Compound, Space group, System, Method, Remark, Result
full-Heusler TiRu2Ga, -, -, AM05+SOC, -, density of states within about 0.2 eV of the Fermi energy 0.890 states/eV per atom
NbWMoTe6, P3m1, -, LDA, -, density of states within about 0.2 eV of the Fermi energy 0.369 states/eV per atom
orthorhombic La3Pd3Ge, No. 44, "(010) face, d_slab = 6.5 Å", r²SCAN, -, density of states within about 0.2 eV of the Fermi energy 0.644 states/eV per atom
KHfCl3, P63/mmc, -, SCAN, doubtful, density of states within about 0.2 eV of the Fermi energy 0.342 states/eV per atom
MoMnFeAl, P4mm, +3.6% biaxial strain in the (100) plane, HSEsol, -, "density of states within about 0.2 eV of the Fermi energy 0.206 states/eV per atom; mean magnitude of the group velocity on the Fermi surface 4.149 10⁵ m/s; energy difference ΔE with respect to the unstrained lattice 47.20 meV per atom; average in-plane normal stress (+ tensile, − compressive) 16.27 GPa"
monoclinic La4AgAuPb4, No. 8, -, AM05, -, density of states within about 0.2 eV of the Fermi energy 0.762 states/eV per atom
tetragonal BaAgGa3, No. 107, under biaxial strain of +1.6% in the (001) plane, GGA-PBEsol, -, "density of states within about 0.2 eV of the Fermi energy 0.437 states/eV per atom; average in-plane normal stress (+ tensile, − compressive) 1.126 GPa"
orthorhombic Ti2ZnN, No. 63, "(001) face, d_slab = 4.1 Å", r²SCAN, -, density of states within about 0.2 eV of the Fermi energy 0.682 states/eV per atom
antiperovskite La3InO, No. 221, -, sX-LDA, -, density of states within about 0.2 eV of the Fermi energy 0.381 states/eV per atom
monoclinic TaPt3Ni, No. 15, "(001) face, d_slab = 6.7 Å", HSE12s, -, density of states within about 0.2 eV of the Fermi energy 0.413 states/eV per atom
rhombohedral TiIn2AlO6, No. 146, +2% biaxial (0001) strain at constant perpendicular cell length, r²SCAN, -, "density of states within about 0.2 eV of the Fermi energy 0.436 states/eV per atom; degree of spin polarisation around E_F 93.62 %; max. atomic spin moment m_s 0.770 Bohr magnetons; energy difference ΔE with respect to the unstrained lattice 12.79 meV per atom; average in-plane normal stress (+ tensile, − compressive) 9.466 GPa"
tetragonal WAs, No. 109, -, rev-vdW-DF2, -, density of states within about 0.2 eV of the Fermi energy 0.659 states/eV per atom; mean magnitude of the group velocity on the Fermi surface 3.977 10⁵ m/s
orthorhombic Cu3InSn3Bi, No. 25, at p = 3 GPa, GGA-PBEsol, "doubtful: the k-mesh, or the interpolation on it, may be too coarse", density of states within about 0.2 eV of the Fermi energy 0.352 states/eV per atom
tetragonal La5Cu4Zn, No. 123, -, GGA-PBEsol, -, density of states within about 0.2 eV of the Fermi energy 1.060 states/eV per atom
monoclinic Ge3PbC4, No. 6, -, HSE, -, density of states within about 0.2 eV of the Fermi energy 0.163 states/eV per atom
hexagonal Hf4AlPC2, No. 187, using the Hf4InPC2 cell parameters, r2SCAN+SOC, -, density of states within about 0.2 eV of the Fermi energy 0.371 states/eV per atom
monoclinic NiSi, No. 12, -, LDA, -, density of states within about 0.2 eV of the Fermi energy 0.395 states/eV per atom; mean magnitude of the group velocity on the Fermi surface 7.867 10⁵ m/s
orthorhombic ordered PtCd0.5Zn0.5, No. 47, using the Pt2AgZn cell parameters, GGA-PBEsol, -, density of states within about 0.2 eV of the Fermi energy 0.250 states/eV per atom; mean magnitude of the group velocity on the Fermi surface 9.903 10⁵ m/s; ħω_p (directional average) 7.255 eV; ρ_0λ averaged over transport directions 10.62 10⁻¹⁶ Ω m²
MgRhZn, -, "(001)-oriented film, slab thickness of about 14 Å, indexed in the ordered cell, Mg atoms nearest the surface replaced with Ag", WC, -, density of states within about 0.2 eV of the Fermi energy 0.370 states/eV per atom
monoclinic Zr4FeNiSb2, No. 6, -, LDA, -, density of states within about 0.2 eV of the Fermi energy 0.818 states/eV per atom
hexagonal Ti3Cu4Ga2, No. 189, -, vdW-DF3-opt1, -, density of states within about 0.2 eV of the Fermi energy 0.637 states/eV per atom
hexagonal Rh2Cu3Al3, No. 189, -, revTPSS, -, density of states within about 0.2 eV of the Fermi energy 0.290 states/eV per atom
MgLaNi2Ga2, P-3m1, +2.4% biaxial strain in the (0001) plane, vdW-DF3-opt2, -, "density of states within about 0.2 eV of the Fermi energy 0.663 states/eV per atom; average in-plane normal stress (+ tensile, − compressive) 4.349 GPa"
Sb2AsBi, I-42d, -, LDA, doubtful, density of states within about 0.2 eV of the Fermi energy 0.602 states/eV per atom